Computed values

compound  theory  interlayer gap measured between outermost atom centers [Å]
bilayer Mg3Si2O5(OH)4  r²SCAN+rVV10  2.111